Computed values

Within HSE06, CdZrSn5O13 (C2/m) is found to have a magnetic moment of 0.00 μB per formula unit. SrCu(TeO3)2 (C2/c) was studied in r2SCAN+U, where its magnetic moment equals 0.00 μB per formula unit. Within r²SCAN, ScTi3N5 (P3m1) is found to have a magnetic moment of 0.00 μB per formula unit. Within PBE, LaPtBN (P4/nmm) is found to have a magnetic moment of 0.00 μB per formula unit. Within r²SCAN, Pt2MnAl (Fm-3m) (remark: the magnetic order is undecided) is found to have a magnetic moment of 0.00 μB per formula unit. Within r2SCAN+rVV10, BaSrSnO4 (I4mm) is found to have a magnetic moment of 0.00 μB per formula unit. Within r2SCAN+rVV10, Nb4XeF22 (P1) is found to have a magnetic moment of 0.00 μB per formula unit. La3HgO (Imma) was studied in r²SCAN, where its magnetic moment equals 0.00 μB per formula unit. RbBF4 (F-43m) was studied in r²SCAN, where its magnetic moment equals 0.00 μB per formula unit. KScSeS (R-3m) was studied in r2SCAN+rVV10, where its magnetic moment equals 0.00 μB per formula unit. V6Fe7 (R-3m) was studied in PBEsol (remark: doubtful), where its magnetic moment equals 3.79 μB per formula unit. Within r²SCAN, MnCu7 (Fm-3m) is found to have a magnetic moment of 0.00 μB per formula unit. NbReSi (P-62m) was studied in PBEsol, where its magnetic moment equals 0.00 μB per formula unit. Within r²SCAN, YRhB4 (Cmmm) is found to have a magnetic moment of 0.00 μB per formula unit. MgRu3B4 (P63/m) was studied in r2SCAN+rVV10, where its magnetic moment equals 0.00 μB per formula unit. Pd16ZnSi15 (Cm) was studied in r²SCAN, where its magnetic moment equals 0.00 μB per formula unit. Lu2SeF4 (P4/mbm) was studied in r²SCAN, where its magnetic moment equals 0.00 μB per formula unit. MnAlGe (Pnma) was studied in r²SCAN, where its magnetic moment equals 0.00 μB per formula unit. Mo23Rh4Al3 (P4/mmm) was studied in r²SCAN, where its magnetic moment equals 0.00 μB per formula unit. Within r2SCAN+rVV10, PbTiO4 (Pca21) is found to have a magnetic moment of 0.00 μB per formula unit. Within TASK, ErVS4 (I41/amd) (remark: another spin order may be lower) is found to have a magnetic moment of 3.0 μB per formula unit. Mn3Se2S (P-3m1) was studied in r2SCAN+rVV10, where its magnetic moment equals 0.00 μB per formula unit. Within r²SCAN, MnNi3Ga (C2/c) is found to have a magnetic moment of 0.00 μB per formula unit. Within r²SCAN, Ca2ScHfO6 (P21/c) is found to have a magnetic moment of 1.0 μB per formula unit.